Computed values

α-ZnMoO₄; NEVPT2; Ni²⁺ ³A_2 → ³T_2 transition energy 0.96 eV; position of the ³A_2(³F) → ³T_1(³F) band of Ni²⁺ 1.64 eV; E(³T_1(P)) of Ni²⁺ 3.28 eV